DFT results

When HfMoSi4 (P4/mmm, #123) is calculated with PBEsol, the volume of the conventional unit cell (6 atoms) is 86.63 Å³.

When YSeO (Cmce) is calculated with SG4, the unit-cell volume (24 atoms) is 418.9 Å³ and the volume per atom is 17.46 Å³.

When ReIrGa2 (Fm-3m, #225) is calculated with r2SCAN, the unit-cell volume (16 atoms) is 224.2 Å³ and the volume per atom is 14.01 Å³.

When Ti3VC3 (Cmcm, #63) is calculated with r2SCAN, the cell volume V (28 atoms) is 312.5 Å³ and the volume per atom is 11.16 Å³.

When InGaSSe (P-6m2, #187) is calculated with rVV10, the cell volume is 211.8 Å³ and the number of atoms in the cell is 8.

We ran MACE-MPA-0 (machine-learned potential) on TiAlV2C4 (C2/m, #12) and found that its volume of the unit cell (Z = 2) is 150.4 Å³ and its volume per atom is 9.399 Å³.

We ran SevenNet-0 (machine-learned potential) on VWO5 (I4mm, #107) and found that its unit-cell volume (14 atoms) is 246.1 Å³.

We ran r2SCAN on ScPd6Bi (P4/mmm) and found that its unit cell volume (Z = 1) is 131.4 Å³ and its volume per atom is 16.42 Å³.

When Ti6GaSn2 (P-62m, #189) is calculated with LDA, the unit cell volume (Z = 1) is 154.9 Å³ and the volume per atom is 17.21 Å³.

We ran LDA on Na2LiRhH6 (P-3m1) and found that its unit-cell volume is 109.4 Å³ and its number of atoms in the cell is 10.

We ran PBE+D3(BJ) on CuAlAsBr (R3m) and found that its cell volume (hexagonal axes, Z = 3) is 249.8 Å³.

We ran HSEsol on aluminum arsenide and found that its unit cell volume (Z = 4) is 180.6 Å³.

We ran HSE06 on ZnInPS (Cm, #8) and found that its cell volume is 184.7 Å³ and its number of formula units Z is 2.

When RaGaAs (P3m1, #156) is calculated with HSE06, the volume of the conventional unit cell is 91.58 Å³, the number of formula units Z is 1 and the volume per atom is 30.53 Å³.

When Sr2Zr2P3Cl3 (Amm2) is calculated with PET-OMAD-S (machine-learned potential), the volume of the conventional unit cell (20 atoms) is 475.4 Å³.

When Na2FeZnAs2 (P-4m2, #115) is calculated with PBEsol (remark: not the ground state), the unit-cell volume is 112.9 Å³ and the number of atoms in the cell is 6.

We ran SCAN on In2GaN2As (P3m1, #156) and found that its unit cell volume (6 atoms) is 106.3 Å³.

We ran rVV10 on Hf2TiSnS4Se4 (C2/m, #12) (remark: doubtful: it relaxed to a cell whose proportions differ from the given one's by over 8%) and found that its cell volume (24 atoms) is 566.9 Å³.

We ran LDA on rock-salt InSe (Fm-3m) and found that its unit cell volume is 190.6 Å³ and its number of formula units Z is 4.

When Ca4P2O (I4/mmm, #139) is calculated with r2SCAN+rVV10, the unit cell volume is 299.9 Å³ and the number of formula units Z is 2.

We ran r2SCAN on CaLa3Sb4S12 (P1) and found that its unit cell volume (Z = 1) is 499.0 Å³.

We ran PBEsol on Ca8Pd (Fm-3m) and found that its unit cell volume (Z = 4) is 1356 Å³.

We ran PET-MAD-S 1.6 (machine-learned potential) on theta-tantalum nitride and found that its unit-cell volume (Z = 1) is 21.47 Å³ and its volume per atom is 10.74 Å³.

We ran Tersoff (force field) on Ge5Si3 (R3m) and found that its volume of the unit cell (hexagonal axes, 24 atoms) is 518.4 Å³.

We ran r2SCAN on CdIrAlSn (Cmc21, #36) and found that its unit cell volume (16 atoms) is 304.4 Å³ and its volume per atom is 19.03 Å³.

We ran r2SCAN on Fr2TlYF6 (Fm-3m, #225) and found that its unit cell volume (40 atoms) is 912.0 Å³.

We ran r2SCAN on full-Heusler Li2TlBi and found that its unit cell volume is 366.2 Å³ and its number of formula units Z is 4.

When InAlN2 (P3m1, #156) is calculated with r2SCAN, the unit cell volume is 103.6 Å³ and the number of formula units Z is 2.

When Ba2Mg2Al5Ga (C222, #21) is calculated with PBEsol (remark: doubtful: it relaxed to a cell whose proportions differ from the given one's by over 8%), the conventional cell volume is 484.4 Å³ and the number of formula units Z is 2.

We ran EAM (force field) on CoAgAl5 (Cm) (remark: doubtful: it relaxed to a cell whose proportions differ from the given one's by over 8%) and found that its unit cell volume is 221.6 Å³, its number of formula units Z is 2 and its volume per atom is 15.83 Å³.

We ran SevenNet-l3i5 (machine-learned potential) on LuAP (I4/mcm, #140) and found that its conventional cell volume (20 atoms) is 199.2 Å³.

When Sr2LaF7 (I4, #79) is calculated with r2SCAN, the unit cell volume is 1501 Å³, the number of atoms in the cell is 100 and the volume per atom is 15.01 Å³.